Calculated properties

Crystal; Space group; Method; Result
NbNi2Zn; No. 123; OFR2; volume of the unit cell (4 atoms) 50.74 Å³
berthierite (FeSb2S4); -; PBE; volume of the unit cell (28 atoms) 568.4 Å³